Computed values

Al3VO6 (R3); DFT-r2SCAN; magnetic moment 0.00 μB per formula unit
Bi$_2$Lu$_3$PtTm$_3$ (P-62m); DFT-r2SCAN (remark: 4f moments left out); net moment 3.71 μB/formula unit
Cs$_3$F$_3$K$_2$O$_8$Sr$_2$Ta$_2$ (P2$_1$/c); PBE0; magnetic moment 0.00 μB per formula unit
FeMnNi (I4mm); DFT-PBE (remark: not the ground state); total magnetic moment 3.73 μB/formula unit